Simulation summary

* Y2PtZn (space group P4/mmm): BLYP unit cell volume 90.64 Å³, number of atoms in the cell 4
* B2LaRu3 (space group P6/mmm, #191): DFT-PBEsol unit cell volume 79.74 Å³, number of atoms in the cell 6
* AuCl3Li2 (space group R-3m, #166): DFT-r2SCAN unit cell volume (hexagonal axes) 355.7 Å³, number of atoms in the cell 18
* Ga2PtTi (space group Cmcm, #63): DFT-r2SCAN unit cell volume (Z = 4) 253.6 Å³
* AgLa3 (space group P4/mmm, #123): DFT-r2SCAN unit cell volume 127.5 Å³, number of atoms in the cell 4
* GeLi3S2 (space group R-3m, #166): DFT-r2SCAN unit cell volume (hexagonal axes) 1275 Å³, number of atoms in the cell 72
* Ti5VAlC3 (space group R3m): PET-OMat-S (machine-learned potential) unit cell volume (hexagonal axes) 390.7 Å³, number of formula units Z 3
* C7S14Sc3Ta11Tl (space group R3, #146): DFT-r2SCAN unit cell volume (hexagonal axes) 2161 Å³, number of formula units Z 3, volume per atom 20.01 Å³
* CuNbO3 (space group R-3): MACE-MPA-0 (machine-learned potential) unit cell volume (hexagonal axes, 30 atoms) 359.5 Å³
* CaNi2Zn3 (space group P6/mmm, #191): DFT-r2SCAN unit cell volume (6 atoms) 92.22 Å³
* La3Pd4Zn4 (space group Immm, #71): DFT-r2SCAN unit cell volume 451.0 Å³, number of atoms in the cell 22, volume per atom 20.50 Å³
* Ag2AlPd (space group P2/m, #10): DFT-r2SCAN unit cell volume 1262 Å³, number of formula units Z 20, volume per atom 15.77 Å³
* ordered Hg0.2Zn0.8S0.4Se0.6 (space group R3m, #160): r2SCAN+rVV10 unit cell volume (hexagonal axes, 30 atoms) 671.0 Å³, volume per atom 22.37 Å³
* AlGa4In3P6Sb2 (space group Pm, #6): DFT-PBEsol unit cell volume 386.3 Å³, number of formula units Z 1, volume per atom 24.14 Å³
* BiCsMo2O8 (space group P-3, #147): r2SCAN+rVV10 unit cell volume 238.3 Å³, number of formula units Z 1
* CFe2Ge2ScY (space group Cm, #8): DFT-r2SCAN unit cell volume 219.8 Å³, number of formula units Z 2, volume per atom 15.70 Å³
* CoCs2O3 (space group Cmce, #64): r2SCAN+U unit cell volume 1040 Å³, number of atoms in the cell 48
* body-centered cubic Ta: DFT-PBE unit cell volume (2 atoms) 36.57 Å³
* Nb2Se5 (space group C2/c, #15): PET-OMat-S (machine-learned potential) unit cell volume 692.1 Å³, number of formula units Z 4
* MgGe64 (space group P-43m): r2SCAN+rVV10 unit cell volume 1472 Å³, number of formula units Z 1
* lonsdaleite (C) (space group P63/mmc): DFT-PBE unit cell volume 22.84 Å³, number of atoms in the cell 4, volume per atom 5.711 Å³
* In2Nb3Zn (space group P4/mmm, #123): DFT-r2SCAN unit cell volume (Z = 1) 109.3 Å³, volume per atom 18.22 Å³
* ordered CdS0.6Se0.2Te0.2 (space group R3m, #160): DFT-r2SCAN unit cell volume (hexagonal axes, 30 atoms) 836.6 Å³
* AlAs: MS2 unit cell volume (Z = 4) 183.6 Å³